First-principles data

Within DFT-r2SCAN, TiMn2B4 (Immm) is found to have a shear modulus of 220 GPa and a tensile modulus of 506 GPa. The 121Sb Mössbauer effect in half-Heusler ScPdSb was studied in DFT-r2SCAN, where its Sb IS vs. InSb equals 2.05 mm/s and its Sb quadrupole coupling constant equals 0.00 mm/s.